Calculated properties

Ge3 Si5 (Cmm2, orthorhombic) was studied in Tersoff (force field), where its cell volume V equals 335.3 Å³, its number of formula units Z equals 2 and its volume per atom equals 20.95 Å³.

Within GGA-PBEsol, CuInSe2 (Fdd2) is found to have a conventional cell volume (Z = 8) of 797.2 Å³.

Gd1 S3 Tl1 Zn1 (Cmcm, orthorhombic) was studied in r2SCAN+rVV10, where its volume of the unit cell (Z = 4) equals 586.6 Å³.

Co1 Fe2 Ni5 (Cmmm, orthorhombic) was studied in GGA-PBEsol, where its cell volume equals 169.4 Å³, its number of formula units Z equals 2 and its volume per atom equals 10.59 Å³.

Within PET-OMat (a learned potential that was trained on PBE), at its own relaxed structure and not DFT's, rock-salt CaS (Fm-3m) is found to have a cell volume V of 186.7 Å³ and a number of atoms in the cell of 8.

C2 Fe1 Ir5 Mg2 (P4/mbm, tetragonal) was studied in GGA-PBE, where its unit-cell volume (20 atoms) equals 259.0 Å³.

Within LDA, Br3 Cl1 K2 Pd1 (Amm2, orthorhombic) is found to have a volume of the unit cell of 405.0 Å³ and a number of formula units Z of 2.

Within SCAN, Nb1 O5 Ta1 (Pmn21, orthorhombic) is found to have a volume of the conventional unit cell of 193.8 Å³ and a number of formula units Z of 2.

C3 Si2 Sn3 (P3m1, trigonal) was studied in r2SCAN+rVV10+SOC, where its conventional cell volume equals 136.7 Å³ and its number of formula units Z equals 1.

Within MACE-MPA-0 (machine-learned potential), C2 Ta1 Ti1 (P4/mmm, tetragonal) is found to have a unit cell volume (Z = 1) of 42.69 Å³.

Within PET-OMat-S (machine-learned potential), Nb1 Pt2 (Fd-3m, cubic) is found to have a cell volume V (24 atoms) of 404.0 Å³.

Within EAM (force field), Co1 Cu2 Ni1 (P-6m2, hexagonal) is found to have a unit cell volume of 46.00 Å³ and a number of atoms in the cell of 4.

Within r²SCAN, LaRhSbO (P4/nmm) is found to have a conventional cell volume of 161.4 Å³, a number of formula units Z of 2 and a volume per atom of 20.17 Å³.

Co5 Ga1 Ti4 (P4/mmm, tetragonal) was studied in r²SCAN, where its unit-cell volume equals 130.0 Å³ and its number of atoms in the cell equals 10.

Ba2Y2O5 (Ima2) was studied in r²SCAN, where its conventional cell volume equals 668.2 Å³, its number of formula units Z equals 4 and its volume per atom equals 18.56 Å³.

La10Sn6ICl (P-31m) was studied in GGA-PBEsol, where its unit cell volume equals 548.4 Å³, its number of formula units Z equals 1 and its volume per atom equals 30.47 Å³.

Br4 Ga2 I4 Pt1 (C2/m, monoclinic) was studied in r2SCAN+rVV10, where its unit-cell volume equals 763.8 Å³ and its number of atoms in the cell equals 22.

As1 Ba1 Bi1 Pd2 (P4mm, tetragonal) was studied in r²SCAN, where its unit-cell volume (5 atoms) equals 125.5 Å³.

Within optB86b-vdW, As1 F9 Pb1 (P-1, triclinic) is found to have a conventional cell volume (22 atoms) of 303.6 Å³.

Within r²SCAN, SrRhCu2 (Pmmn) is found to have a volume of the conventional unit cell of 158.9 Å³ and a number of atoms in the cell of 8.

Within EAM (force field), hcp Ta (P63/mmc) (remark: doubtful: it relaxed to a cell whose proportions differ from the given one's by over 8%) is found to have a unit cell volume of 37.15 Å³ and a number of atoms in the cell of 2.

In1 Te6 Y3 (Cmc21, orthorhombic) was studied in r2SCAN+rVV10, where its volume of the conventional unit cell (40 atoms) equals 1318 Å³.

Within GGA-PBEsol, KSeO2H (P21/m) is found to have a unit cell volume of 166.3 Å³ and a number of formula units Z of 2.

Within GGA-PBE, C1 Ge3 (P3m1, trigonal) is found to have a cell volume V (Z = 1) of 73.05 Å³.